CdIn2O6Si [R-3] by AM05 -> cell volume (hexagonal axes) 345.5 Å³, number of formula units Z 3
LiN4Nb2Ta [Pnnm] by r2SCAN -> cell volume (16 atoms) 162.2 Å³
AcCaSi2 [Pmmn] by r2SCAN -> cell volume 211.5 Å³, number of formula units Z 2
cesium hexafluorozirconate [P-3m1] by r2SCAN+rVV10 -> cell volume 170.0 Å³, number of atoms in the cell 9
Ba4LaS5 [I4/m] by r2SCAN+rVV10 -> cell volume (20 atoms) 614.4 Å³
Ti2NbVGe8 [C222] by r2SCAN -> cell volume (Z = 2) 373.6 Å³
Mo2NbPtTe8 [P2/m] by r2SCAN+rVV10 -> cell volume 323.3 Å³, number of atoms in the cell 12, volume per atom 26.94 Å³
Ni5RuSi6 [Pmm2] by PET-OMat-S (machine-learned potential) (remark: doubtful: it relaxed to a cell whose proportions differ from the given one's by over 8%) -> cell volume 142.7 Å³, number of atoms in the cell 12
As3Cd4Cs [P4/mmm] by r2SCAN -> cell volume (Z = 1) 225.5 Å³
Co2Fe4MnPd [P4/mmm] by r2SCAN -> cell volume (Z = 2) 198.5 Å³
BPtRh2Sc [P4/mmm] by HSE06 -> cell volume 69.59 Å³, number of formula units Z 1, volume per atom 13.92 Å³
H3TcTi [P4/nmm] by r2SCAN -> cell volume 76.60 Å³, number of atoms in the cell 10